Simulation summary

Formula	Space group	Functional	Shortest Ge nearest-neighbour distance [Å]	Longest Ge bond length in the first coordination shell [Å]
monoclinic IrNiGeSi	Pm, #6	DFT-PBEsol	2.359	2.795